Simulation summary

- Rb2SnI2Cl2 (space group #139): r2SCAN+rVV10 E_f -1.53 eV/atom
- V2CrNi (space group #123): r2SCAN meta-GGA reflectance dip wavelength 530 nm, R at the reflectance dip 54 %
- C4H4Mo2N2O6 (space group #61): r2SCAN+rVV10 shortest C–H distance 1.08 angstrom, shortest C–N distance 1.33 angstrom, shortest Mo–O distance 1.70 angstrom
- CrPb2 (space group #180): AM05 calculated VBM–CBM gap 0.00 eV
- Y6PtAu5 (space group #71): r2SCAN meta-GGA atomic volume 22.7 Å^3/atom
- Sc2SbS (space group R-3m): r2SCAN meta-GGA (remark: without LO-TO splitting) highest optical phonon frequency at Γ 291 cm-1
- Cs2TiBr6 (space group Fm-3m): DFT (PBEsol) minimum optical phonon frequency ω_min at the Γ point (imaginary modes negative) 36.41 cm-1
- AgInBr4 (space group #112): r2SCAN + SOC spin-orbit-induced spin splitting in the valence band 0.00 meV, linear-in-k valence-band spin-splitting parameter 0.06 eV Å, spin splitting ΔCB 0.00 meV
- BaSrCu2O8 (space group P1): AM05 calculated VBM–CBM gap 0.90 eV
- CrNb (space group #221): DFT (PBEsol) atomic volume 14.3 Å^3/atom
- Sr2Ge3O8 (space group C2/m): BSE on r2SCAN oxygen K-edge XANES linear dichroic signal 2.28 Mb, redshift of the first oxygen K-edge peak from the conduction band onset by the Bethe-Salpeter equation -0.6 eV
- CaRhIn (space group #62): r2SCAN meta-GGA elastic compliance S11 at 0 K 13.1 1/TPa, elastic compliance S22 at 0 K 23.1 1/TPa, elastic compliance S33 at 0 K 17.7 1/TPa, elastic compliance S12 at 0 K -4.37 1/TPa, elastic compliance S13 at 0 K -3.03 1/TPa, elastic compliance S23 at 0 K -12.9 1/TPa